With PBEsol, we obtain for Ge<sub>3</sub>SSe<sub>2</sub> (P-3m1, No. 164) a volume of the conventional unit cell of 123.9 Å³ and a number of atoms in the cell of 6.